Computed values

HSE06 predicts that rhombohedral Li2WO4 (space group R-3) has a volume of the unit cell (hexagonal axes, 126 atoms) of 1725 Å³ and a volume per atom of 13.69 Å³. r2SCAN predicts that orthorhombic CuAsTe (space group Pnma) has a unit cell volume (Z = 4) of 296.5 Å³ and a volume per atom of 24.71 Å³.